Calculated properties

Crystal, Symmetry, Method, Remark, Result
Sr2MnSbO6, "I4/m, tetragonal", DFT (r2SCAN), the magnetic order is undecided, total magnetic moment 4.0 μB/formula unit
TbPd3Au4, "P-42m, tetragonal", DFT (r2SCAN), 4f moments left out, total magnetic moment 0.00 μB/formula unit
Be2Ge2AsP3, "C2, monoclinic", DFT (r2SCAN), -, total spin moment per formula unit 0.00 μB
Fe5Ga2B2, "Cmce, orthorhombic", DFT (r2SCAN), -, total spin moment 0.00 μB per formula unit
Mn3FeGe3, "Cmcm, orthorhombic", DFT (r2SCAN), -, magnetic moment 7.43 μB per formula unit
Mn4SiB2, "Cmmm, orthorhombic", DFT (r2SCAN), -, total spin moment 0.00 μB per formula unit
LaFe2Ga2, "I4/mmm, tetragonal", DFT (PBE), -, net moment per formula unit 3.5 μB
Fe7Sn, "I4/mmm, tetragonal", DFT (r2SCAN), another spin order may be lower, magnetic moment 18.32 μB per formula unit
PbGe7, "P-43m, cubic", r2SCAN+rVV10, -, total magnetic moment 0.00 μB/formula unit
La3FeO6, "Cmc2_1, orthorhombic", LAK, -, net moment 5.0 μB per formula unit
Bi2MoO5Cl2, "P2/c, monoclinic", r2SCAN+rVV10, -, magnetic moment per formula unit 0.00 μB
Li5NbO5, C2/m, r2SCAN+rVV10, -, total magnetic moment 0.00 μB per formula unit
ZnCuMo2O8, P-1, hybrid DFT (HSE06), another spin order may be lower, net magnetic moment 1.00 μB/formula unit
LiScB2C2, P-6m2, DFT (r2SCAN), -, total magnetic moment per formula unit 0.00 μB
Ac2UNpO8, "P-1, triclinic", DFT (r2SCAN), -, magnetic moment 3.0 μB per formula unit
Lu2Ni21B6, "Fm-3m, cubic", DFT (r2SCAN), -, net moment 1.06 μB per formula unit